Computed values

With r2SCAN, we obtain for K2HoPuO6 (space group Fm-3m) a magnitude of the Pu spin magnetic moment with spin-orbit coupling, excluding 4f moments of 1.09 Bohr magnetons.
With r2SCAN, we obtain for Ho6NpO12 (space group R-3) a magnitude of the Np spin magnetic moment with spin-orbit coupling, excluding 4f moments of 0.97 Bohr magnetons and a net non-4f spin moment including spin–orbit interaction of 0.93 μB per formula unit.